Cu3Au-type Pt3Zn by DFT-PBE -> cell volume 60.65 Å³, number of formula units Z 1
KBr2Cl (P4/nmm) by DFT-r2SCAN -> cell volume 290.2 Å³, number of atoms in the cell 8
MnAlF5 (Immm) by MACE-MPA-0 (machine-learned potential) -> cell volume 179.9 Å³, number of formula units Z 2
BiSbSe3 (C2/m) by rev-vdW-DF2 -> cell volume 554.6 Å³, number of atoms in the cell 20
Cs2Ag2HfS4 (C222) by DFT-PBEsol -> cell volume 501.2 Å³, number of formula units Z 2, volume per atom 27.85 Å³
AgCuCdSnSe4 (I-4) by DFT-PBEsol -> cell volume (16 atoms) 408.5 Å³, volume per atom 25.53 Å³
wurtzite GaP (P63mc) by DFT (LDA) -> cell volume (Z = 2) 80.22 Å³, volume per atom 20.06 Å³
Ag5Mg (R32) by DFT-PBEsol -> cell volume (hexagonal axes, 18 atoms) 303.8 Å³